DFT results

HSE06 run on ordered Cs0.5K0.5SbS0.5TeSe0.5 (P1) finished: conventional cell volume = 328.7 Å³, number of atoms in the cell = 8
r²SCAN run on Sn2InCo (I4/mmm) finished: unit cell volume = 348.2 Å³, number of formula units Z = 4
SevenNet-l3i5 (machine-learned potential) run on B2AlSb3 (Imm2) finished: conventional cell volume (12 atoms) = 263.2 Å³
PBEsol run on HgLu2O4 (I4/mmm) finished: cell volume V = 211.5 Å³, number of atoms in the cell = 14
r2SCAN+rVV10 run on In2SrSe2 (R-3m) finished: volume of the unit cell (hexagonal axes) = 436.1 Å³, number of formula units Z = 3
PBEsol run on Fe3CoPtNi7 (Pmmm) finished: cell volume V = 132.8 Å³, number of formula units Z = 1, volume per atom = 11.07 Å³
HSE06 run on AlMoNbTa (P4mm) finished: unit cell volume = 66.77 Å³, number of atoms in the cell = 4
PBE run on Ni7V6Si16 (Fm-3m) finished: unit cell volume (Z = 4) = 1437 Å³